PBE+D3 gives Al2NP in P-6m2 a unit cell volume of 80.05 Å³, a number of atoms in the cell of 4 and a volume per atom of 20.01 Å³. r2SCAN meta-GGA predicts that Au$_{2}$Ba in P6/mmm has a unit cell volume (3 atoms) of 85.20 Å³ and a volume per atom of 28.40 Å³. DFT-LDA predicts that GeLi$_{2}$O$_{3}$ in Cmc2$_{1}$ has a unit cell volume of 242.2 Å³ and a number of formula units Z of 4. rev-vdW-DF2 predicts that MoSe$_{4}$W in Cm has a unit cell volume (12 atoms) of 246.8 Å³. Stillinger-Weber (force field) predicts that Hg$_{5}$SeTe$_{4}$ in R3m has a unit cell volume (hexagonal axes, 30 atoms) of 975.9 Å³. PET-MAD-S 1.6 (machine-learned potential) gives Ga$_{2}$InP$_{3}$ in Cmc2$_{1}$ a unit cell volume (Z = 4) of 526.9 Å³ and a volume per atom of 21.96 Å³. r²SCAN+SOC gives CGeSi in P3m1 a unit cell volume of 84.07 Å³ and a number of formula units Z of 2. DFT-LDA gives Kr in P63/mmc a unit cell volume of 75.53 Å³ and a number of atoms in the cell of 2. PET-OMat-S (machine-learned potential) gives Sr2AlIn in Cm a unit cell volume of 313.6 Å³, a number of atoms in the cell of 8 and a volume per atom of 39.20 Å³. DFT (PBEsol) gives Al$_{2}$Se$_{3}$ in R$\bar{3}$c a unit cell volume (hexagonal axes) of 611.3 Å³, a number of formula units Z of 6 and a volume per atom of 20.38 Å³. r2SCAN meta-GGA gives Li$_{5}$O$_{4}$Y in P2/m a unit cell volume of 97.20 Å³ and a number of atoms in the cell of 10. r²SCAN+rVV10 gives NbO$_{3}$Ra in Cmcm a unit cell volume (Z = 16) of 1149 Å³. GFN1-xTB (tight binding) predicts that 2H-NbS$_{2}$ in P6$_{3}$/mmc (remark: doubtful: it relaxed to a cell whose proportions differ from the given one's by over 8%) has a unit cell volume (6 atoms) of 93.56 Å³. r2SCAN meta-GGA gives BaLa$_{2}$Ru in R$\bar{3}$m a unit cell volume (hexagonal axes) of 477.8 Å³ and a number of formula units Z of 3. DFT (PBEsol) predicts that F$_{6}$In$_{2}$RbY in R3 has a unit cell volume (hexagonal axes, 30 atoms) of 635.3 Å³ and a volume per atom of 21.18 Å³. DFT (PBEsol) predicts that Na2YScTe4 in P2/m has a unit cell volume (8 atoms) of 235.2 Å³ and a volume per atom of 29.40 Å³.